First-principles data

When Tl2HgSiSe4 (I-42m) is calculated with r2SCAN+rVV10, the number of 6s electrons per thallium atom in filled states is 1.8, the normalized first moment of the occupied Tl 6s projected density of states about the VBM is -4.51 eV, the number of 6p electrons per thallium atom in filled states is 1.1, the number of 5d electrons per mercury atom in filled states is 10, the normalized first moment of the occupied Hg 5d projected density of states about the VBM is -6.66 eV and the number of 3p electrons per silicon atom in filled states is 2.3.
We ran r2SCAN+rVV10 on RbKZn2As2 (P-3m1) and found that its number of 4s electrons per arsenic atom in filled states is 1.8, its normalized first moment of the occupied As 4s projected density of states about the VBM is -10.42 eV, its number of 4p electrons per arsenic atom in filled states is 4.7 and its normalized first moment of the occupied As 4p projected density of states about the VBM is -2.05 eV.
When HfRhAu2 (Cmcm) is calculated with r²SCAN, the number of 5d electrons per hafnium atom in filled states is 3.0, the occupied Hf 5d band center relative to the Fermi level is -3.55 eV, the number of 4d electrons per rhodium atom in filled states is 8.4, the occupied Rh 4d band center relative to the Fermi level is -2.57 eV, the number of 5d electrons per gold atom in filled states is 9.6 and the occupied Au 5d band center relative to the Fermi level is -5.49 eV.
When WRu3 (I4/mmm) is calculated with r²SCAN, the number of 5d electrons per tungsten atom in filled states is 4.8, the occupied W 5d band center relative to the Fermi level is -3.14 eV, the number of 4d electrons per ruthenium atom in filled states is 7.2 and the occupied Ru 4d band center relative to the Fermi level is -2.97 eV.